DFT results

r2SCAN+U predicts that Cs3MnO5Se (P-1) has a cell volume (Z = 2) of 468.8 Å³.
PET-OMat-S (machine-learned potential) gives FePbRu2 (Fm-3m) a unit-cell volume (16 atoms) of 254.1 Å³.
r²SCAN gives CdNa2SnTe4 (I-4) a unit-cell volume of 613.9 Å³ and a number of atoms in the cell of 16.
mBEEF predicts that Pt6SbSn (Fm-3m) has a volume of the conventional unit cell of 506.6 Å³ and a number of atoms in the cell of 32.
r²SCAN predicts that AuO2Rh (R-3m) has a cell volume V (hexagonal axes, 12 atoms) of 152.5 Å³ and a volume per atom of 12.71 Å³.
SevenNet-l3i5 (machine-learned potential) gives Al8CoGa4PtY2 (I4/mmm) a unit cell volume (32 atoms) of 580.4 Å³ and a volume per atom of 18.14 Å³.
r2SCAN+U gives MnO (R-3m) a conventional cell volume (hexagonal axes) of 660.0 Å³ and a number of formula units Z of 30.
r²SCAN gives Ag4Au2In5Sn (Cm) a volume of the unit cell of 514.1 Å³, a number of atoms in the cell of 24 and a volume per atom of 21.42 Å³.
CHGNet 0.3.0 (machine-learned potential) gives IrTi4Zr (C2/m) a unit cell volume of 209.9 Å³, a number of atoms in the cell of 12 and a volume per atom of 17.49 Å³.
r²SCAN gives GaMo2O6 (P42/mnm) a unit cell volume (Z = 2) of 190.4 Å³.
PBE0 gives Si3As4 (P63/m) a unit cell volume of 341.3 Å³, a number of formula units Z of 2 and a volume per atom of 24.38 Å³.
r²SCAN gives AlMgMnO4 (Imma) a unit cell volume (Z = 4) of 282.0 Å³.